Computed values

## Sm₅As₂O₁₀Cl (space group C2/m)
r²SCAN results
NN As–O separation: 1.76 Å
NN Sm–O separation: 2.26 Å
NN As–Cl separation: 3.18 Å

## AgK₂Sb (space group Cmcm)
r2SCAN+rVV10 results
band gap pressure coefficient: -0.8 meV/GPa
theoretical band-gap deformation potential dE_g/d ln V: 0.02 eV
theoretical a_V (lowest direct gap): 0.39 eV
bulk modulus B: 21.0 GPa

## Al₄InP₄Sb (space group R3m)
HISS results
theoretical E_g: 1.16 eV

## CsK2VF6 (space group P21/c)
r2SCAN+U results
enthalpy of formation: -3.14 eV/atom

## Cs₄SiTe₄ (space group P4̄3n), (211) facet
r²SCAN results
surface energy: 0.19 J/m2

## MoBaSe₃ (space group P6₃/mmc), at 1 GPa
PBEsol results
density of states within about 0.2 eV of the Fermi energy: 0.434 states/eV per atom
spin polarisation near the Fermi level: 58.52 %
maximum site-projected spin moment: 1.077 μ_B

## Sr₃P₂ (space group I4̄2d)
r2SCAN+rVV10 shifted to the HSE06 gap results
long-wavelength limit of the optical refractive index n_∞: 2.84
ε_∞: 8.09
index of refraction at 589 nm: 2.93
optical birefringence (λ → ∞): 0.087
birefringence at 589 nm: 0.101
photon energy at which the direct absorption coefficient reaches 1 μm⁻¹: 0.69 eV

## BaZn2GaSi (space group I4mm)
r²SCAN results
density of states at the Fermi level: 0.31 per eV per atom

## Co₂Zn₅O₈ (space group Cm)
r2SCAN+U results
theoretical minimum vertical gap between the valence and conduction bands: 0.66 eV

## a-Te₀.₄₉S₀.₂₉As₀.₂₂
r2SCAN+rVV10 results
remark: a learned potential made the glass
static dielectric constant: 23.8

## a-Hf₀.₇₄Mg₀.₁₉Al₀.₀₇O₁.₇₈
r2SCAN+rVV10 results
remark: a learned potential made the glass
Cahill-Watson-Pohl minimum thermal conductivity at T = 300 K: 0.98 W/m·K
Cahill-Pohl minimum thermal conductivity at high temperature: 1.1 W/m·K
longitudinal acoustic velocity: 5.05 km s⁻¹
transverse sound velocity: 2.66 km s⁻¹

## Pd₃MoHf₄ (space group P4/mmm)
r²SCAN results
lightness in the CIE L*a*b* color space: 78
colour parameter a*: -1
color parameter b*: 17
C*_ab: 17

## ordered InP₀.₅Sb₀.₅, film with its surfaces parallel to the (110) planes, roughly 9 Å in thickness, outermost P sites occupied by As
HSE06 results
VBM depth below vacuum: 5.12 eV

## GaOs₂W (space group P4/mmm)
PBEsol results
enthalpy of formation: 0.00 eV/atom

## I-42m Cu2CdSiTe4(103) on P21/m HfSe3(101)
r2SCAN+rVV10 with HSE06 band edges results
VBM of the film relative to the substrate: 0.23 eV
CBM of the film relative to the substrate: 0.55 eV

## film of Fm3̄m ZrB₁₂(110) on Pnma GdGaO₃(100)
r2SCAN+rVV10 results
remark: this method failed a lab check: work of separation
ideal work of separation: 2.49 J/m2